r2SCAN+rVV10 with independent particles and r2SCAN+rVV10's gap, at long wavelengths gives KSrAs [P4/nmm, no. 129] a long-wave birefringence by independent particles of 0.073 and a long-wave refractive index by independent particles of 2.44.
r2SCAN with independent particles and HSE06's gap, at long wavelengths predicts that Hg₆TaTe₄F₉ [P3m1, no. 156] has a long-wave birefringence by independent particles of 0.046 and a long-wave refractive index by independent particles of 2.27.
r2SCAN+rVV10 with independent particles and HSE06's gap, at long wavelengths predicts that LiInP₂Se₆ [P3̄1c, no. 163] has a long-wave birefringence by independent particles of 0.341 and a long-wave refractive index by independent particles of 2.70.
r2SCAN with independent particles and r2SCAN's gap, at long wavelengths gives Cs₃In₅Ga₄ [I4̄m2, no. 119] a long-wave birefringence by independent particles of 0.493 and a long-wave refractive index by independent particles of 5.15.
r2SCAN with independent particles and HSE06's gap, at long wavelengths gives TiNbSbO₆ [Cc, no. 9] a long-wave birefringence by independent particles of 0.072 and a long-wave refractive index by independent particles of 2.33.
r2SCAN with independent particles and HSE06's gap, at long wavelengths predicts that HgZn₃Ge₂S₈ [C2, no. 5] has a long-wave birefringence by independent particles of 0.032 and a long-wave refractive index by independent particles of 2.37.
r2SCAN+rVV10 with independent particles and HSE06's gap, at long wavelengths gives K₂Sn₃S₆ [C2/m, no. 12] a long-wave birefringence by independent particles of 0.489 and a long-wave refractive index by independent particles of 2.67.
r2SCAN with independent particles and HSE06's gap, at long wavelengths gives K₆SrO₄ [P4̄3m, no. 215] a long-wave birefringence by independent particles of 0.000 and a long-wave refractive index by independent particles of 1.66.
r2SCAN+rVV10 with independent particles and HSE06's gap, at long wavelengths predicts that NaNbOF₄ [Cc, no. 9] has a long-wave birefringence by independent particles of 0.175 and a long-wave refractive index by independent particles of 1.60.